First-principles data

monoclinic Br2NbS (space group C2, no. 5)
functional: rev-vdW-DF2
unit cell volume (Z = 4): 416.5 Å³

orthorhombic In4NP3 (space group Amm2, no. 38)
functional: PET-MAD-S 1.6 (machine-learned potential)
unit-cell volume (Z = 2): 366.1 Å³
volume per atom: 22.88 Å³

tetragonal CuFe (space group P4/mmm, no. 123)
functional: PET-OMat-S (machine-learned potential)
unit cell volume (Z = 3): 70.89 Å³

orthorhombic GeO6Si2 (space group C222, no. 21)
functional: DFT-PBEsol
volume of the unit cell: 263.3 Å³
number of atoms in the cell: 18
volume per atom: 14.63 Å³

orthorhombic GeHf3Si5 (space group Cmcm, no. 63)
functional: DFT-r2SCAN
unit cell volume: 592.2 Å³
number of atoms in the cell: 36

Pt2CuAu (space group I4/mmm)
functional: r2SCAN+SOC
unit cell volume: 119.7 Å³
number of formula units Z: 2

monoclinic Mg4NiPd7Zr4 (space group Cm, no. 8)
functional: DFT-PBEsol
volume of the unit cell: 551.8 Å³
number of atoms in the cell: 32
volume per atom: 17.24 Å³

monoclinic Be2CdO3 (space group C2/c, no. 15)
functional: DFT-r2SCAN
cell volume: 1313 Å³
number of formula units Z: 24